| Compound | Symmetry | Case | Functional | Solution energy of Si relative to its pure element [eV] | Solution enthalpy ΔH_sol of Si at the solid solubility limit [eV] | ΔV per Si atom [Å³] |
|---|---|---|---|---|---|---|
| Hf₂Zr₂N₃ | C2/m | dilute Si solute | PBEsol | 1.34 | 3.43 | 13.4 |